According to perturbation theory (r²SCAN), tetragonal CaPb4Se5 (I4/m, #87) (temperature: 600, bands: hse06, carriers: holes, doping: 19) has a high-frequency dielectric constant ε_∞ used in the AMSET calculation of 13.2. At the perturbation theory (r²SCAN+U) level, cubic Ni2In2O7 (Fd-3m, #227) (temperature: 900, bands: hse06, carriers: electrons, doping: 19) shows a high-frequency dielectric constant ε_∞ used in the AMSET calculation of 10.1. According to perturbation theory (r²SCAN), Ba3Al2Bi4 (C2/c) (temperature: 900, bands: hse06, carriers: holes, doping: 19) has a high-frequency dielectric constant ε_∞ used in the AMSET calculation of 11.7. At the perturbation theory (r²SCAN) level, hexagonal KCuTe (P63/mmc, #194) shows a high-frequency dielectric constant ε_∞ used in the AMSET calculation of 6.5.